Simulation summary

γ-Nb₄N₃ (I4/mmm, No. 139); GGA-PBE; density: 8.19 g/cm³; energy above competing phases: 54 meV/atom; cohesive energy: 7.25 eV/atom; states at Fermi level: 0.41 per eV per atom [measured: NbN0.75 (alloy, tetragonal, I4/mmm): density = 8.32 g/cm³ (300 K, 42.9 at.% N)]
Ir₂RhYB₂ (Cmmm, No. 65); r²SCAN; density: 12.47 g/cm³; cohesive energy: 6.80 eV/atom; states at Fermi level: 0.32 per eV per atom
K6Po2Te (P4/nmm); r2SCAN+rVV10; density: 3.09 g/cm³; energy above competing phases: 4 meV/atom; cohesive energy: 2.55 eV/atom
Cr₃V₃Si₂ (R32, No. 155); r²SCAN; density: 6.35 g/cm³; energy above competing phases: 5 meV/atom; cohesive energy: 4.62 eV/atom; states at Fermi level: 0.43 per eV per atom